BaSrTa2O6 (P4/mmm), strained +2.4% in shear between [001] and [110] by DFT-PBEsol → density of states within about 0.2 eV of the Fermi level 0.237 states/eV per atom, energy relative to the unstrained cell 1.354 meV/atom, shear stress 1.421 GPa
ZrHfRu2 (P4/mmm), in the ZrTaRu2 lattice by r2SCAN+SOC → density of states within about 0.2 eV of the Fermi level 0.280 states/eV per atom, mean Fermi velocity 5.162 10⁵ m/s
BaMg2AuZn (I4mm) by r2SCAN+rVV10 → density of states within about 0.2 eV of the Fermi level 0.658 states/eV per atom
WRu3Al2 (P4/mmm), under biaxial strain of +2% in the (100) plane by vdW-DF3-opt1 → density of states within about 0.2 eV of the Fermi level 0.536 states/eV per atom
Y3Rh (Pnma), (100) surface, 10.6-Å-thick slab by DFT-r2SCAN → density of states within about 0.2 eV of the Fermi level 1.366 states/eV per atom
Rb2K2SnBi2 (R-3m) by SCAN → density of states within about 0.2 eV of the Fermi level 1.018 states/eV per atom
Sr2MnO2Cl2 (I4/mmm) by optB86b-vdW → density of states within about 0.2 eV of the Fermi level 0.309 states/eV per atom, spin polarisation near the Fermi level -75.59 %, largest spin moment on one atom 4.070 μB
SrPt2CuSi2 (P-3m1) by DFT-PBEsol → density of states within about 0.2 eV of the Fermi level 0.357 states/eV per atom